First-principles data

LaPaS₃ (Pnma, #62); r²SCAN; net magnetization: 0.00 Bohr magnetons per atom